{"formula": "Zr₂S₃Se", "sg": "Pmn2₁", "xc": "rVV10", "unit cell volume [Å³]": 290.3, "number of formula units Z": 2}
{"formula": "NiBiO₃", "sg": "R3m", "xc": "r2SCAN", "unit cell volume (hexagonal axes) [Å³]": 173.6, "number of atoms in the cell": 15, "volume per atom [Å³]": 11.57}
{"formula": "SbZn₃", "sg": "Pm3̄m", "xc": "PBEsol", "unit cell volume (Z = 1) [Å³]": 71.68}
{"formula": "orthorhombic IrSi", "xc": "HSE06+D3", "unit cell volume [Å³]": 107.2, "number of atoms in the cell": 8, "volume per atom [Å³]": 13.40}
{"formula": "ZrHfLaNaO₆", "sg": "I4̄", "xc": "MACE-MPA-0 (machine-learned potential)", "unit cell volume [Å³]": 274.3, "number of atoms in the cell": 20, "volume per atom [Å³]": 13.71}
{"formula": "delafossite FeCuO₂", "xc": "RPBE", "unit cell volume (hexagonal axes) [Å³]": 144.5, "number of atoms in the cell": 12, "volume per atom [Å³]": 12.04}
{"formula": "Cs₄PI", "sg": "R3̄m", "xc": "PBEsol", "unit cell volume (hexagonal axes, Z = 3) [Å³]": 965.8}
{"formula": "Sc₅Ge₃", "sg": "P6₃/mcm", "xc": "PET-OMat (a learned potential that was trained on PBE), at its own relaxed structure and not DFT's", "unit cell volume [Å³]": 324.5, "number of formula units Z": 2, "volume per atom [Å³]": 20.28}
{"formula": "PtTa₂", "sg": "I4/mcm", "xc": "PET-OMat-S (machine-learned potential)", "unit cell volume [Å³]": 212.8, "number of formula units Z": 4, "volume per atom [Å³]": 17.74}
{"formula": "AuSr₈Sb₅", "sg": "I4̄", "xc": "r²SCAN+rVV10", "unit cell volume (28 atoms) [Å³]": 973.8, "volume per atom [Å³]": 34.78}
{"formula": "SnIrNiMnV₄", "sg": "R3m", "xc": "r2SCAN", "unit cell volume (hexagonal axes, Z = 3) [Å³]": 335.3}
{"formula": "UO₂Cl₂", "sg": "Pnma", "xc": "r²SCAN+U", "unit cell volume (20 atoms) [Å³]": 433.0}